DFT results

RPBE predicts that GePt₃Sm(111) (P4mm, no. 99) has an adsorption energy of whole CO2 in RPBE of -0.21 eV.